Simulation summary

compound & space group & method & calculated density [g/cm3] & mean NN distance [Å] & lattice parameter a [Å] & unit-cell parameter b [Å] & length of lattice vector c [Å] & average distance from the Ge site to its 6 nearest neighbors [Å] \\
\hline
Pb3GeS3Se & Pmmm & r2SCAN & 7.017 & 2.905 & 4.171 & 5.888 & 8.376 & 2.878 \\